Calculated properties

Formula	Space group	Theory	Result
tetragonal thorium oxytelluride (ThOTe)	P4/nmm	r2SCAN+rVV10	volume of the conventional unit cell (Z = 2) 130.3 Å³
tetragonal DyCu₂Ga₂ intermetallic	I4/mmm	GGA-PBEsol	volume of the conventional unit cell (10 atoms) 167.5 Å³